Calculated properties

Within r²SCAN, Mg3TiO3N (space group P4/mmm, no. 123) is found to have a plasma energy (minimum over polarisation directions) of 0.07 eV, a second-largest principal plasma energy ħω_p as a fraction of the largest of 1, a planar-surface αs of 60 %, a quasi-static Q_LSPR (−ε1/ε2) at 555 nm of 0.00 and a reflectivity at 555 nm of 6 %.